Calculated properties

crystal	space group	functional	result
Zr8O2N3	C2/m	DFT (r2SCAN)	energy above hull (E_hull) 49 meV per atom; cohesive energy E_c 6.84 eV atom⁻¹; D(E_F) 0.47 per eV per atom; γ_band 14.4 mJ/(mol K²); ρ_calc 6.92 g/cc
monoclinic In3Ga2Bi4	#12	r²SCAN+rVV10	energy above hull (E_hull) 92 meV per atom; cohesive energy E_c 2.62 eV atom⁻¹; D(E_F) 0.43 per eV per atom; γ_band 9.09 mJ/(mol K²); ρ_calc 8.70 g/cc; energy of formation including the spin-orbit interaction 0.065 eV atom⁻¹
BaRuRhP2	I-4m2	DFT (r2SCAN)	energy above hull (E_hull) 0.0 meV per atom; cohesive energy E_c 5.24 eV atom⁻¹; D(E_F) 0.32 per eV per atom; γ_band 3.75 mJ/(mol K²); ρ_calc 6.72 g/cc
orthorhombic Ba2Cd3Bi4	#64	r²SCAN+rVV10	energy above hull (E_hull) 0.0 meV per atom; cohesive energy E_c 2.67 eV atom⁻¹; D(E_F) 0.32 per eV per atom; γ_band 6.84 mJ/(mol K²); ρ_calc 8.49 g/cc; energy of formation including the spin-orbit interaction -0.600 eV atom⁻¹
orthorhombic Sr6Au5Sb	#71	DFT (r2SCAN)	energy above hull (E_hull) 66 meV per atom; cohesive energy E_c 3.38 eV atom⁻¹; D(E_F) 0.48 per eV per atom; γ_band 13.6 mJ/(mol K²); ρ_calc 7.86 g/cc; energy of formation including the spin-orbit interaction -0.834 eV atom⁻¹
tetragonal VCr2Pt9	#123	DFT (r2SCAN)	energy above hull (E_hull) 2 meV per atom; cohesive energy E_c 5.64 eV atom⁻¹; D(E_F) 1.18 per eV per atom; γ_band 33.5 mJ/(mol K²); ρ_calc 17.88 g/cc; energy of formation including the spin-orbit interaction -0.394 eV atom⁻¹
tetragonal Rh2CuGe	#123	DFT (r2SCAN)	energy above hull (E_hull) 90 meV per atom; cohesive energy E_c 4.97 eV atom⁻¹; D(E_F) 0.55 per eV per atom; γ_band 5.24 mJ/(mol K²); ρ_calc 10.81 g/cc
Sr2Cu15Zn2	R-3m	DFT (r2SCAN)	energy above hull (E_hull) 28 meV per atom; cohesive energy E_c 3.46 eV atom⁻¹; D(E_F) 0.33 per eV per atom; γ_band 15.0 mJ/(mol K²); ρ_calc 7.68 g/cc
Y3Ir8Cu	R3m	DFT (r2SCAN)	energy above hull (E_hull) 75 meV per atom; cohesive energy E_c 6.68 eV atom⁻¹; D(E_F) 0.82 per eV per atom; γ_band 23.3 mJ/(mol K²); ρ_calc 14.88 g/cc; energy of formation including the spin-orbit interaction -0.588 eV atom⁻¹
TiAuGa	Immm	DFT (r2SCAN)	energy above hull (E_hull) 31 meV per atom; cohesive energy E_c 4.11 eV atom⁻¹; D(E_F) 0.45 per eV per atom; γ_band 3.18 mJ/(mol K²); ρ_calc 10.64 g/cc; energy of formation including the spin-orbit interaction -0.485 eV atom⁻¹
Cu3GeCl2F6	C2/m	DFT (r2SCAN)	energy above hull (E_hull) 42 meV per atom; cohesive energy E_c 3.67 eV atom⁻¹; D(E_F) 0.39 per eV per atom; γ_band 11.0 mJ/(mol K²); ρ_calc 4.42 g/cc
NiRuZnAl	Pmmm	DFT (r2SCAN)	energy above hull (E_hull) 48 meV per atom; cohesive energy E_c 4.45 eV atom⁻¹; D(E_F) 0.42 per eV per atom; γ_band 4.00 mJ/(mol K²); ρ_calc 8.35 g/cc
Nb2VTe4Se2	P3m1	r²SCAN+rVV10	energy above hull (E_hull) 141 meV per atom; cohesive energy E_c 4.35 eV atom⁻¹; D(E_F) 0.38 per eV per atom; γ_band 8.01 mJ/(mol K²); ρ_calc 6.45 g/cc; energy of formation including the spin-orbit interaction -0.585 eV atom⁻¹
Zr2FeRh	Fm-3m	DFT (r2SCAN)	energy above hull (E_hull) 74 meV per atom; cohesive energy E_c 5.81 eV atom⁻¹; D(E_F) 0.47 per eV per atom; γ_band 4.40 mJ/(mol K²); ρ_calc 8.25 g/cc
orthorhombic Pd2RuTe6	#58	r²SCAN+rVV10	energy above hull (E_hull) 79 meV per atom; cohesive energy E_c 3.69 eV atom⁻¹; D(E_F) 0.36 per eV per atom; γ_band 7.65 mJ/(mol K²); ρ_calc 8.20 g/cc; energy of formation including the spin-orbit interaction -0.285 eV atom⁻¹
tetragonal Ca2Pd4As3	#119	DFT (r2SCAN)	energy above hull (E_hull) 9 meV per atom; cohesive energy E_c 4.10 eV atom⁻¹; D(E_F) 0.37 per eV per atom; γ_band 7.83 mJ/(mol K²); ρ_calc 6.83 g/cc